Simulation summary

compound, symmetry, system, theory, remark, result
GeMgO6Te, P-31c, "N_O center, in equilibrium with the phases into which the crystal would decompose", r2SCAN with HSE06 band edges, -, formation energy with Fermi level at valence band top (charge +3) 0.49 eV; formation energy with Fermi level at valence band top (charge +2) 1.51 eV; formation energy with Fermi level at valence band top (charge 0) 4.40 eV; formation energy with Fermi level at valence band top (charge -1) 7.58 eV
Hf3O8Sr2, C2/m, "F_O center, site 8j at 0.1 0.22 0.89, in the growth that favours it most", r2SCAN with HSE06 band edges, further charges may be stable, formation energy with Fermi level at valence band top (charge +1) -4.07 eV; formation energy with Fermi level at valence band top (charge 0) 1.06 eV; formation energy with Fermi level at valence band top (charge -1) 7.30 eV
Mg2Mo3O8, P63mc, "Cl on O's site, site 2a at 0 0 0.08, in the growth that favours it most", r2SCAN with HSE06 band edges, further charges may be stable, formation energy with Fermi level at valence band top (charge +1) -0.59 eV
BaPdS2, Cmcm, "S vacancy, in the growth that favours it most", r2SCAN+rVV10 with HSE06 band edges, further charges may be stable, formation energy with Fermi level at valence band top (charge +1) 0.89 eV; formation energy with Fermi level at valence band top (charge 0) 1.45 eV
chalcopyrite-type GeP2Zn, -, "Li_Zn center, in the growth that favours it most", r2SCAN with HSE06 band edges, -, formation energy with Fermi level at valence band top (charge 0) 1.23 eV; formation energy with Fermi level at valence band top (charge -1) 1.26 eV
As3Ga5S3, Pmm2, "F_S center, site 1b at 0 0.5 0.8, in the growth that favours it most", r2SCAN with HSE06 band edges, -, formation energy with Fermi level at valence band top (charge +1) -0.19 eV; formation energy with Fermi level at valence band top (charge -1) 2.48 eV; formation energy with Fermi level at valence band top (charge -2) 4.52 eV
B4BaBi2O10, P21/c, "Si_B center, site 4e at 0.22 0.58 0.33, in the growth that favours it most", r2SCAN with HSE06 band edges, -, formation energy with Fermi level at valence band top (charge +1) -1.59 eV; formation energy with Fermi level at valence band top (charge 0) 1.95 eV; formation energy with Fermi level at valence band top (charge -1) 6.04 eV
Cu6NbTe8V, P-42m, "Si_V center, in the growth that favours it most", r2SCAN+rVV10 with HSE06 band edges, further charges may be stable, formation energy with Fermi level at valence band top (charge -1) 1.64 eV
gamma-GeSe4Sr2, -, "Li_Sr center, site 4b at 0.25 0.19 0.45, in the growth that favours it most", r2SCAN+rVV10 with HSE06 band edges, further charges may be stable, formation energy with Fermi level at valence band top (charge +1) 1.14 eV; formation energy with Fermi level at valence band top (charge 0) 0.96 eV; formation energy with Fermi level at valence band top (charge -1) 1.59 eV
BO2SeY, Cmc21, "Mg_Y center, in the growth that favours it most", r2SCAN with HSE06 band edges, further charges may be stable, formation energy with Fermi level at valence band top (charge 0) 1.89 eV; formation energy with Fermi level at valence band top (charge -1) 2.80 eV
c-N4Zr3, I-43d, "Ta_Zr center, in equilibrium with the phases into which the crystal would decompose", r2SCAN with HSE06 band edges, -, formation energy with Fermi level at valence band top (charge +1) -0.45 eV; formation energy with Fermi level at valence band top (charge 0) 1.11 eV
AlCu2GaSe4, I-42m, "V_Cu center, in the growth that favours it most", r2SCAN with HSE06 band edges, -, formation energy with Fermi level at valence band top (charge 0) 0.34 eV; formation energy with Fermi level at valence band top (charge -1) 0.41 eV